Calculated properties

TiOF [P4₁2₁2, no. 92] by DFT-LDA → total spin moment 0.92 μB/formula unit
CuScCr4S8 [F-43m] by r2SCAN meta-GGA → total spin moment 12.00 μB/formula unit
Sr₃NiRh₂O₉ [P3̄m1, no. 164] by r2SCAN+U → total spin moment 6.0 μB/formula unit
AgFeOF₂ [P6₃/mmc, no. 194] by r2SCAN+U → total spin moment 0.00 μB/formula unit
V₄Ru₅Zn [P4/mmm, no. 123] by r2SCAN meta-GGA (remark: the magnetic order is undecided) → total spin moment 1.52 μB/formula unit
Cs₃HgMn₂Cl₉ [R3̄m, no. 166] by r2SCAN+U+rVV10 → total spin moment 0.00 μB/formula unit
Pd4O2BrCl3 [Imm2] by r2SCAN meta-GGA → total spin moment 0.00 μB/formula unit
Cu₃ScO₆ [P6₃mc, no. 186] by r2SCAN meta-GGA → total spin moment 0.00 μB/formula unit
L12 Co₃Pt by HSE06 hybrid DFT (remark: doubtful: the cell isn't fully relaxed) → total spin moment 6.39 μB/formula unit
La₃Ac₄Te₈ [I4/mmm, no. 139] by r2SCAN+rVV10 → total spin moment 0.00 μB/formula unit
LaPr4Ga [P-3m1] by DFT (PBEsol) (remark: 4f moments left out) → total spin moment 0.00 μB/formula unit
RbPdCrF₆ [Imma, no. 74] by r2SCAN meta-GGA → total spin moment 1.00 μB/formula unit
Hf₂RuAu₂ [I4/mmm, no. 139] by r2SCAN meta-GGA → total spin moment 0.33 μB/formula unit
Li₂MnSnS₄ [Pc, no. 7] by r2SCAN meta-GGA → total spin moment 0.00 μB/formula unit
CuInSiO₄ [I4̄, no. 82] by r2SCAN meta-GGA → total spin moment 0.00 μB/formula unit
TeF₄ [P2₁2₁2₁, no. 19] by r2SCAN+rVV10 → total spin moment 0.00 μB/formula unit
Nd₇Mo₇O₃₀ [R3̄, no. 148] by r2SCAN+U (remark: 4f moments left out; the magnetic order is undecided) → total spin moment 3.00 μB/formula unit
IrSb₂ [Pa3̄, no. 205] by r2SCAN meta-GGA → total spin moment 0.00 μB/formula unit
L10 PtCo by optB86b-vdW (remark: not the ground state) → total spin moment 0.00 μB/formula unit
Nb₄CrN₅ [I4/mmm, no. 139] by vdW-DF-cx (remark: not the ground state) → total spin moment 2.68 μB/formula unit
NaLiCuF₄ [Imma, no. 74] by r2SCAN meta-GGA → total spin moment 0.00 μB/formula unit
TaMoN [P4/nmm, no. 129] by DFT (PBEsol) → total spin moment 0.00 μB/formula unit
Ag₃CrO₆ [Cmc2₁, no. 36] by r2SCAN meta-GGA → total spin moment 1.0 μB/formula unit
tetragonal Mn₃Ga by DFT (PBE) → total spin moment 1.70 μB/formula unit